Calculated properties

We ran PBE0 on the S_O-V_O associate in monoclinic HfO2 (remark: a level of S_O–v_O may be missing) and found that its metastable (0/-) acceptor level above the valence band is 5.76 eV and its metastable (-/2-) double acceptor level above the valence band is 5.76 eV.
When In2CaP2 (R-3m) (evaluated at temperature T = 600 K) is calculated with r2SCAN+rVV10, the frequency at 50% cumulative lattice thermal conductivity is 46 1/cm and the frequency at 90% cumulative lattice thermal conductivity is 115 1/cm.
We ran r2SCAN with HSE06 band edges on Mg_Na in TmNa2RbF6 (R3) (3a (0, 0, 0.22)) (remark: further charges may be stable; 4f levels left out) and found that its (+/0) donor level above the valence band is 7.44 eV and its (+/0) donor level below the conduction band is 1.08 eV.
When CoCrO3 (R-3) is calculated with r2SCAN+U shifted to the HSE06 gap, the real part of the refractive index at 589 nm with the electric field perpendicular to c is 2.57 and the c-axis refractive index at 589 nm is 2.62.